We ran GGA-PBEsol on neutral antisite aluminum on the gallium sublattice in ordered Ga$_{0.25}$Al$_{0.75}$P$_{0.5}$As$_{0.5}$ (P$\bar{4}$m2) (32 atoms/cell) and found that its mean outward NN displacement Δr around the defect is 0.004 angstrom and its greatest distance moved by any host atom is 0.004 angstrom.

We ran r²SCAN+U on O$_4$WZr (I4$_1$/amd) (evaluated at temperature T = 300 K) and found that its κ$_L$ is 14 W/(m K), its κ$_L$ (isotopically pure) is 15 W/(m K), its κ$_{lat}$ (grain size 100 nm) is 10 W/(m K), its thermal diffusivity of the lattice is 5.0 mm²/s, its ρc_v is 2.92 MJ/(m³ K) and its heat-capacity-weighted anharmonic phonon linewidth as a percentage of frequency is 2.4.

When a-Se$_{68}$Sb$_{19}$Ga$_{13}$ is calculated with r²SCAN+D3 (remark: a learned potential made the glass), the formation energy per atom (ΔE$_f$) is -0.249 eV/atom.

We ran r²SCAN-L on Au substituting for Co in FeCo2Ga (Fm-3m) (1 in 16) (remark: doubtful: it includes the strain energy of another functional's geometry) and found that its ΔE$_{sub}$ is 1.2 eV.